Q: What does DFT-PBEsol give for CaPt$_2$GaSi in I4mm, #107 (remark: without LO-TO splitting)?
A: The highest zone-center phonon frequency is 382 cm-1.

Task: estimate the DFT (r2SCAN) result for Hf$_4$BN$_3$ in Pm-3m, #221.
Answer: states at the Fermi level per eV per atom of its element (Hf 5d) 0.35, states at the Fermi level per eV per atom of its element (B 2p) 0.29 and states at the Fermi level per eV per atom of its element (N 2p) 0.091

Q: What does hybrid DFT (HSE06) give for eta-AuSn4 in Ccce?
A: The lowest optical phonon at the zone centre (negative if imaginary) is 33.41 cm⁻¹.

Q: What does DFT (r2SCAN) give for CaFe4P12 in Im-3?
A: The mean Bader charge (Ca) is 1.42 e, the mean Bader charge (Fe) is 0.32 e and the mean Bader charge (P) is -0.22 e.

Q: What does hybrid DFT (HSE06) give for C10H12F6FeN4O6S2 in P-1?
A: The theoretical least direct gap is 3.85 eV.

Q: What does DFT (r2SCAN) give for ZrPdZn$_{11}$ in C2/m, #12?
A: The plasma frequency is 4.91 eV, the rms Fermi velocity is 7.28 ×10⁵ m/s, the resistivity times mean free path is 15.8 ×10⁻¹⁶ Ω m², the lowest plasma frequency is 4.35 eV, the highest plasma frequency is 5.73 eV and the resistivity times mean free path along best axis is 12.3 ×10⁻¹⁶ Ω m².

Task: estimate the r2SCAN with spin–orbit coupling result for holes in Ba3Ga3TaSi2O14 in P321 (remark: The holes are so heavy that they may hop rather than move in bands, which the calculation assumes).
Answer: highest power factor over relaxation time (300 K) 7.0 ×10¹⁰ W/(m K² s), highest power factor over relaxation time (600 K) 7.2 ×10¹⁰ W/(m K² s) and highest power factor over relaxation time (900 K) 7.2 ×10¹⁰ W/(m K² s)

Task: estimate the PBEsol+DMFT at 600 K with a fixed double counting result for Co$_2$Ni in Cmcm, #63.
Answer: magnetic ions' share of the states at the poorer edge of the gap by DMFT, taken as 0 if there is no gap or a wide band sets it 0.00 %

Q: What does DFT (r2SCAN) give for Sr$_2$Pd$_6$CuGe in C2/m, #12?
A: The quadrupole coupling size (Cu) is 22.3 MHz, the highest NQR line (Cu) is 11.3 MHz, the field gradient Vzz (Ge) is -12.2 ×10²¹ V/m², the field gradient's asymmetry (Ge) is 0.03, the quadrupole coupling size (Ge) is 57.9 MHz and the highest NQR line (Ge) is 9.65 MHz.

Q: What does DFT (r2SCAN) give for Os$_2$B$_3$ in P6$_3$/mmc, #194?
A: The formation energy is -0.27 eV/atom.

Task: estimate the DFT-PBEsol result for Pb$_3$In$_2$O$_5$Se in P4/mmm, #123.
Answer: volume 17.0 Å³/atom

Task: estimate the DFT (r2SCAN) result for HfTi$_7$V$_{16}$O$_{56}$ in R-3, #148.
Answer: net magnetic moment 0.00 μB/atom